Computed values

Task: estimate the HSE06+D3(BJ) result for Na2IrNi intermetallic (space group R3m, rhombohedral).
Answer: unit cell volume (hexagonal axes, 12 atoms) 206.0 Å³

Q: What does r²SCAN+D3(BJ) give for C4N5S3 (space group P-1)?
A: The cell volume is 324.5 Å³ and the number of atoms in the cell is 24.